Calculated properties

With PBEsol+SOC, we obtain for AuP2U (space group No. 139) a N(E) within ~0.2 eV of EF of 1.322 states/eV per atom.